We ran r2SCAN on Al6 Ni5 O14 in C2/m (temperature: 300) and found that its four-phonon contribution to the total scattering rate of heat-carrying phonons at 300 K (BTE, r2SCAN) is 3.5 % and its MFP below which phonons contribute 50% of κ_lat at 300 K (r²SCAN, BTE) is 59.2 nm.